[r2SCAN] Cd3ZnO4 (space group Pm): shortest O nearest-neighbour distance = 1.957 Å, longest O bond length in the first coordination shell = 2.230 Å
[r2SCAN+D3(BJ)] β-anhydrous oxalic acid, external pressure of 4 GPa (remark: doubtful): shortest O nearest-neighbour distance = 1.019 Å, dilatation ΔV/V = -12.45 %